Simulation summary

compound	space group	method	remark	result
MnRhZrO5	Cc	r2SCAN+U	-	total magnetic moment 4.0 μB/formula unit
AlTiS3	Cm	r2SCAN+rVV10	the magnetic order is undecided	magnetic moment per formula unit 0.04 μB
DyNi2Pb	Fm-3m	HISS	another spin order may be lower	total magnetic moment 5.63 μB per formula unit
Rb2TcBr6	Fm-3m	r2SCAN+rVV10	-	net magnetic moment 0.00 μB/formula unit